First-principles data

r²SCAN+rVV10 run on Bi2Mn2Te5 (space group P-3m1, trigonal) finished: hole mass in the heaviest direction = 0.71 mₑ, holes' distance to the next band at their edge = 0.31 eV, electrons' least distance to the next band, among the states near their edge = 0.27 eV, holes' least distance to the next band, among the states near their edge = 0.20 eV